Computed values

NaTlS2 in R-3m, No. 166 / r2SCAN / phonon entropy at 50 K: 20.4 J/(mol K) / phonon entropy at 100 K: 55.2 J/(mol K) / phonon entropy at 200 K: 110.4 J/(mol K) / phonon entropy at 298 K: 147.2 J/(mol K) / phonon entropy at 600 K: 215.2 J/(mol K) / phonon entropy at 1000 K: 265.6 J/(mol K)
Cs2HfGe3O9 in P63/m, No. 176 / r2SCAN / phonon entropy at 50 K: 50 J/(mol K) / phonon entropy at 100 K: 130 J/(mol K) / phonon entropy at 200 K: 268 J/(mol K) / phonon entropy at 298 K: 374 J/(mol K) / phonon entropy at 600 K: 597 J/(mol K) / phonon entropy at 1000 K: 777 J/(mol K)
ErRhSn in P-62m, No. 189 / r2SCAN / phonon entropy at 50 K: 17.4 J/(mol K) / phonon entropy at 100 K: 50.1 J/(mol K) / phonon entropy at 200 K: 95.4 J/(mol K) / phonon entropy at 298 K: 123.9 J/(mol K) / phonon entropy at 600 K: 175.5 J/(mol K) / phonon entropy at 1000 K: 213.6 J/(mol K)
ErBi2O4Cl in P4/mmm, No. 123 / r2SCAN / phonon entropy at 50 K: 24.0 J/(mol K) / phonon entropy at 100 K: 72.8 J/(mol K) / phonon entropy at 200 K: 155.2 J/(mol K) / phonon entropy at 298 K: 218.4 J/(mol K) / phonon entropy at 600 K: 345.6 J/(mol K) / phonon entropy at 1000 K: 444.8 J/(mol K)
CaCl2·6H2O in P321, No. 150 / r2SCAN+rVV10 / phonon entropy at 50 K: 23 J/(mol K) / phonon entropy at 100 K: 88 J/(mol K) / phonon entropy at 200 K: 216 J/(mol K) / phonon entropy at 298 K: 321 J/(mol K) / phonon entropy at 600 K: 552 J/(mol K) / phonon entropy at 1000 K: 752 J/(mol K) [observed: standard entropy 285 J/(mol K) for CaCl2(H2O)6 (trigonal)]
AgHgSI in P212121, No. 19 / r2SCAN+rVV10 / phonon entropy at 50 K: 56.0 J/(mol K) / phonon entropy at 100 K: 102.8 J/(mol K) / phonon entropy at 200 K: 161.2 J/(mol K) / phonon entropy at 298 K: 198.4 J/(mol K) / phonon entropy at 600 K: 266.4 J/(mol K) / phonon entropy at 1000 K: 317.2 J/(mol K)
RbY(SeO3)2 in Pnma / r2SCAN / phonon entropy at 50 K: 34 J/(mol K) / phonon entropy at 100 K: 91 J/(mol K) / phonon entropy at 200 K: 187 J/(mol K) / phonon entropy at 298 K: 260 J/(mol K) / phonon entropy at 600 K: 411 J/(mol K) / phonon entropy at 1000 K: 532 J/(mol K)
BaAl2(P2O7)2 in P-1 / r2SCAN / phonon entropy at 50 K: 19 J/(mol K) / phonon entropy at 100 K: 67 J/(mol K) / phonon entropy at 200 K: 187 J/(mol K) / phonon entropy at 298 K: 298 J/(mol K) / phonon entropy at 600 K: 569 J/(mol K) / phonon entropy at 1000 K: 808 J/(mol K)
Ba5Sm8Mn4O21 in I4/m, No. 87 / r2SCAN+U / phonon entropy at 50 K: 91 J/(mol K) / phonon entropy at 100 K: 296 J/(mol K) / phonon entropy at 200 K: 688 J/(mol K) / phonon entropy at 298 K: 992 J/(mol K) / phonon entropy at 600 K: 1600 J/(mol K) / phonon entropy at 1000 K: 2071 J/(mol K)
Al3Te3I in Pnma, No. 62 / r2SCAN+rVV10 / phonon entropy at 50 K: 51.1 J/(mol K) / phonon entropy at 100 K: 112.7 J/(mol K) / phonon entropy at 200 K: 203.7 J/(mol K) / phonon entropy at 298 K: 265.3 J/(mol K) / phonon entropy at 600 K: 382.2 J/(mol K) / phonon entropy at 1000 K: 470.4 J/(mol K)
CsCuNpS3 in Cmcm, No. 63 / r2SCAN+rVV10 / phonon entropy at 50 K: 31.8 J/(mol K) / phonon entropy at 100 K: 81.0 J/(mol K) / phonon entropy at 200 K: 160.2 J/(mol K) / phonon entropy at 298 K: 214.2 J/(mol K) / phonon entropy at 600 K: 315.0 J/(mol K) / phonon entropy at 1000 K: 390.6 J/(mol K)
Gd7YO12 in I212121, No. 24 / r2SCAN / phonon entropy at 50 K: 34 J/(mol K) / phonon entropy at 100 K: 120 J/(mol K) / phonon entropy at 200 K: 306 J/(mol K) / phonon entropy at 298 K: 458 J/(mol K) / phonon entropy at 600 K: 774 J/(mol K) / phonon entropy at 1000 K: 1020 J/(mol K)
In2S3 in R-3, No. 148 / r2SCAN / phonon entropy at 50 K: 19.5 J/(mol K) / phonon entropy at 100 K: 56.0 J/(mol K) / phonon entropy at 200 K: 119.0 J/(mol K) / phonon entropy at 298 K: 163.5 J/(mol K) / phonon entropy at 600 K: 247.0 J/(mol K) / phonon entropy at 1000 K: 310.0 J/(mol K) [observed: In2S3 (I41/amd): standard entropy 163.6 J/(mol K) (298.15 K)]
PtSnO4 in I41md / r2SCAN / phonon entropy at 50 K: 5.4 J/(mol K) / phonon entropy at 100 K: 25.2 J/(mol K) / phonon entropy at 200 K: 69.0 J/(mol K) / phonon entropy at 298 K: 107.4 J/(mol K) / phonon entropy at 600 K: 194.4 J/(mol K) / phonon entropy at 1000 K: 265.8 J/(mol K)
Mg3MnNi2 in Fd-3m, No. 227 / r2SCAN / phonon entropy at 50 K: 7.8 J/(mol K) / phonon entropy at 100 K: 42.0 J/(mol K) / phonon entropy at 200 K: 114.0 J/(mol K) / phonon entropy at 298 K: 166.8 J/(mol K) / phonon entropy at 600 K: 266.4 J/(mol K) / phonon entropy at 1000 K: 342.0 J/(mol K)
CsLuSe2 in R-3m, No. 166 / r2SCAN+rVV10 / phonon entropy at 50 K: 30.4 J/(mol K) / phonon entropy at 100 K: 76.0 J/(mol K) / phonon entropy at 200 K: 137.2 J/(mol K) / phonon entropy at 298 K: 175.6 J/(mol K) / phonon entropy at 600 K: 244.4 J/(mol K) / phonon entropy at 1000 K: 295.2 J/(mol K)